Computed values

With r2SCAN meta-GGA, we obtain for strontium palladium gallium germanide (Sr₂Pd₃Ga₄Ge) in P4̄m2, No. 115 a Drude plasma energy ħΩ_p of 4.41 eV, a root-mean-square Fermi velocity of 5.55 ×10⁵ m/s, a product of resistivity and mean free path of 14.7 ×10⁻¹⁶ Ω m², a plasma frequency along the direction where it is lowest of 2.13 eV, an ωp,max of 5.19 eV and a ρλ product along the best axis of 10.8 ×10⁻¹⁶ Ω m².

Calculations on calcium copper zinc silicide (Ca₃Cu₂Zn₂Si₄) in Immm, No. 71 with r2SCAN meta-GGA yield a Drude plasma energy ħΩ_p of 3.72 eV, a root-mean-square Fermi velocity of 5.74 ×10⁵ m/s, a product of resistivity and mean free path of 21.6 ×10⁻¹⁶ Ω m², a plasma frequency along the direction where it is lowest of 2.61 eV, an ωp,max of 4.40 eV and a ρλ product along the best axis of 16.6 ×10⁻¹⁶ Ω m².

With r2SCAN meta-GGA, we obtain for Sc2NiRh in P4/mmm a Drude plasma energy ħΩ_p of 5.68 eV, a root-mean-square Fermi velocity of 6.10 ×10⁵ m/s, a product of resistivity and mean free path of 9.55 ×10⁻¹⁶ Ω m², a plasma frequency along the direction where it is lowest of 4.86 eV, an ωp,max of 6.05 eV and a ρλ product along the best axis of 8.48 ×10⁻¹⁶ Ω m².

With r2SCAN meta-GGA, we obtain for the Rh-Ir compound RhIr₈ in I4/mmm, No. 139 a Drude plasma energy ħΩ_p of 8.86 eV, a root-mean-square Fermi velocity of 6.88 ×10⁵ m/s, a product of resistivity and mean free path of 4.60 ×10⁻¹⁶ Ω m², a plasma frequency along the direction where it is lowest of 8.81 eV, an ωp,max of 8.89 eV and a ρλ product along the best axis of 4.55 ×10⁻¹⁶ Ω m².

Calculations on Pd2Au2In3 in Cmmm with r2SCAN meta-GGA yield a Drude plasma energy ħΩ_p of 6.82 eV, a root-mean-square Fermi velocity of 10.2 ×10⁵ m/s, a product of resistivity and mean free path of 11.3 ×10⁻¹⁶ Ω m², a plasma frequency along the direction where it is lowest of 6.10 eV, an ωp,max of 7.45 eV and a ρλ product along the best axis of 9.89 ×10⁻¹⁶ Ω m².

With r2SCAN meta-GGA, we obtain for the La-Co-Ag compound La₈Co₄Ag in C2/m, No. 12 a Drude plasma energy ħΩ_p of 1.97 eV, a root-mean-square Fermi velocity of 2.33 ×10⁵ m/s, a product of resistivity and mean free path of 32.2 ×10⁻¹⁶ Ω m², a plasma frequency along the direction where it is lowest of 1.71 eV, an ωp,max of 2.30 eV and a ρλ product along the best axis of 24.4 ×10⁻¹⁶ Ω m².

With r2SCAN meta-GGA, we obtain for HfMo2 in P63/mmc a Drude plasma energy ħΩ_p of 4.02 eV, a root-mean-square Fermi velocity of 4.54 ×10⁵ m/s, a product of resistivity and mean free path of 15.0 ×10⁻¹⁶ Ω m², a plasma frequency along the direction where it is lowest of 3.57 eV, an ωp,max of 4.23 eV and a ρλ product along the best axis of 14.1 ×10⁻¹⁶ Ω m².

Calculations on the V-Ir compound V₁₁Ir in Immm, No. 71 with r2SCAN meta-GGA yield a Drude plasma energy ħΩ_p of 5.61 eV, a root-mean-square Fermi velocity of 3.70 ×10⁵ m/s, a product of resistivity and mean free path of 6.28 ×10⁻¹⁶ Ω m², a plasma frequency along the direction where it is lowest of 4.99 eV, an ωp,max of 6.38 eV and a ρλ product along the best axis of 5.10 ×10⁻¹⁶ Ω m².

Calculations on Sc3RuCu2 in Cmmm with r2SCAN meta-GGA yield a Drude plasma energy ħΩ_p of 4.16 eV, a root-mean-square Fermi velocity of 4.15 ×10⁵ m/s, a product of resistivity and mean free path of 12.4 ×10⁻¹⁶ Ω m², a plasma frequency along the direction where it is lowest of 4.05 eV, an ωp,max of 4.24 eV and a ρλ product along the best axis of 11.9 ×10⁻¹⁶ Ω m².

With r2SCAN meta-GGA, we obtain for the Zr-Ti-Ir compound Zr₂TiIr₉ in P4/mmm, No. 123 a Drude plasma energy ħΩ_p of 5.52 eV, a root-mean-square Fermi velocity of 5.15 ×10⁵ m/s, a product of resistivity and mean free path of 9.13 ×10⁻¹⁶ Ω m², a plasma frequency along the direction where it is lowest of 5.06 eV, an ωp,max of 5.74 eV and a ρλ product along the best axis of 8.48 ×10⁻¹⁶ Ω m².

Calculations on the In-Bi compound In₂Bi in Immm, No. 71 with r2SCAN+rVV10 yield a Drude plasma energy ħΩ_p of 8.45 eV, a root-mean-square Fermi velocity of 12.4 ×10⁵ m/s, a product of resistivity and mean free path of 9.31 ×10⁻¹⁶ Ω m², a plasma frequency along the direction where it is lowest of 6.64 eV, an ωp,max of 9.45 eV and a ρλ product along the best axis of 7.82 ×10⁻¹⁶ Ω m².

With r2SCAN meta-GGA, we obtain for scandium vanadium indium nitride (Sc₄V₂In₃N₃) in C2/c, No. 15 a Drude plasma energy ħΩ_p of 2.72 eV, a root-mean-square Fermi velocity of 3.62 ×10⁵ m/s, a product of resistivity and mean free path of 30.9 ×10⁻¹⁶ Ω m², a plasma frequency along the direction where it is lowest of 0.40 eV, an ωp,max of 3.35 eV and a ρλ product along the best axis of 20.8 ×10⁻¹⁶ Ω m².

With r2SCAN meta-GGA, we obtain for the Mg-Pd-Al-Sn compound Mg₃PdAl₃Sn₂ in P6̄2m, No. 189 a Drude plasma energy ħΩ_p of 4.54 eV, a root-mean-square Fermi velocity of 9.33 ×10⁵ m/s, a product of resistivity and mean free path of 23.7 ×10⁻¹⁶ Ω m², a plasma frequency along the direction where it is lowest of 3.78 eV, an ωp,max of 5.77 eV and a ρλ product along the best axis of 15.5 ×10⁻¹⁶ Ω m².

With r2SCAN+rVV10, we obtain for ClPtTe in P4₂/mmc, No. 131 a Drude plasma energy ħΩ_p of 4.76 eV, a root-mean-square Fermi velocity of 9.58 ×10⁵ m/s, a product of resistivity and mean free path of 22.2 ×10⁻¹⁶ Ω m², a plasma frequency along the direction where it is lowest of 1.53 eV, an ωp,max of 7.96 eV and a ρλ product along the best axis of 8.55 ×10⁻¹⁶ Ω m².

Calculations on nickel platinum germanide (Ni₇Pt₄Ge) in Cm, No. 8 with r2SCAN meta-GGA yield a Drude plasma energy ħΩ_p of 4.28 eV, a root-mean-square Fermi velocity of 3.41 ×10⁵ m/s, a product of resistivity and mean free path of 11.0 ×10⁻¹⁶ Ω m², a plasma frequency along the direction where it is lowest of 3.51 eV, an ωp,max of 5.07 eV and a ρλ product along the best axis of 7.17 ×10⁻¹⁶ Ω m².

With r2SCAN meta-GGA, we obtain for MnPd3 in I4/mmm a Drude plasma energy ħΩ_p of 4.10 eV, a root-mean-square Fermi velocity of 3.86 ×10⁵ m/s, a product of resistivity and mean free path of 14.1 ×10⁻¹⁶ Ω m², a plasma frequency along the direction where it is lowest of 4.09 eV, an ωp,max of 4.13 eV and a ρλ product along the best axis of 13.7 ×10⁻¹⁶ Ω m².